Y3BiO6 (space group Cmc21, orthorhombic) / r²SCAN / hydrostatic pressure coefficient of the energy gap -29.8 meV/GPa / calculated dE_g/d ln V 3.78 eV / calculated V(∂Eg^dir/∂V) 3.78 eV / bulk modulus B 127 GPa
LiClO4·H2O (space group C2/c, monoclinic) / r²SCAN / hydrostatic pressure coefficient of the energy gap 115 meV/GPa / calculated dE_g/d ln V -3.31 eV / calculated V(∂Eg^dir/∂V) -3.09 eV / bulk modulus B 28.8 GPa
C11H9N5S (space group P-1, triclinic) / r2SCAN+rVV10 / hydrostatic pressure coefficient of the energy gap -127 meV/GPa / calculated dE_g/d ln V 1.33 eV / calculated V(∂Eg^dir/∂V) 0.98 eV / bulk modulus B 10.4 GPa
PtS2 (space group R-3m, rhombohedral) / r2SCAN+rVV10 / hydrostatic pressure coefficient of the energy gap -157 meV/GPa / calculated dE_g/d ln V 5.19 eV / calculated V(∂Eg^dir/∂V) 2.75 eV / bulk modulus B 33.1 GPa
Li2VF6 (space group P42/mnm) / r2SCAN+U / hydrostatic pressure coefficient of the energy gap -6.4 meV/GPa / calculated dE_g/d ln V 0.37 eV / calculated V(∂Eg^dir/∂V) 0.29 eV / d ln μ/d ln V of the magnetic moment μ 0.06 / bulk modulus B 57.3 GPa
Sr14Sn3P12 (space group R3, rhombohedral) / r2SCAN+rVV10 / hydrostatic pressure coefficient of the energy gap 6.3 meV/GPa / calculated dE_g/d ln V -0.29 eV / calculated V(∂Eg^dir/∂V) -0.11 eV / bulk modulus B 45.9 GPa
CaAl2Te4 (space group Cccm, orthorhombic) / r2SCAN+rVV10 / hydrostatic pressure coefficient of the energy gap -34.7 meV/GPa / calculated dE_g/d ln V 1.05 eV / calculated V(∂Eg^dir/∂V) -0.03 eV / bulk modulus B 30.2 GPa
Cs2HgI4 (space group P21/m, monoclinic) / r2SCAN+rVV10 / hydrostatic pressure coefficient of the energy gap -198 meV/GPa / calculated dE_g/d ln V 2.08 eV / calculated V(∂Eg^dir/∂V) 2.08 eV / bulk modulus B 10.5 GPa
ZnHfN2 (space group R-3m, rhombohedral) / r²SCAN / hydrostatic pressure coefficient of the energy gap -11.4 meV/GPa / calculated dE_g/d ln V 1.93 eV / calculated V(∂Eg^dir/∂V) 2.47 eV / bulk modulus B 170 GPa
ScPSe2S2 (space group P-1, triclinic) / r2SCAN+rVV10 / hydrostatic pressure coefficient of the energy gap -78.4 meV/GPa / calculated dE_g/d ln V 1.42 eV / calculated V(∂Eg^dir/∂V) 2.13 eV / bulk modulus B 18.1 GPa
C4H12CaO10 (space group P-1, triclinic) / r2SCAN+rVV10 / hydrostatic pressure coefficient of the energy gap -62.2 meV/GPa / calculated dE_g/d ln V 2.16 eV / calculated V(∂Eg^dir/∂V) 2.24 eV / bulk modulus B 34.7 GPa
K3NaSi4 (space group P21/c) / r²SCAN / hydrostatic pressure coefficient of the energy gap 50.2 meV/GPa / calculated dE_g/d ln V -0.92 eV / calculated V(∂Eg^dir/∂V) -0.38 eV / bulk modulus B 18.4 GPa